DFT results

Gd6IrO12 (space group R-3); r2SCAN and PBEsol+U; ν of the strongest IR band: 327 cm⁻¹; intensity of the strongest IR band: 4916 km/mol; total intensity of the IR-active modes: 19987 km/mol; ωLO,max: 628 cm⁻¹
Cs2TlAl3F12 (space group R-3m); r²SCAN; enthalpy of formation: -3.52 eV/atom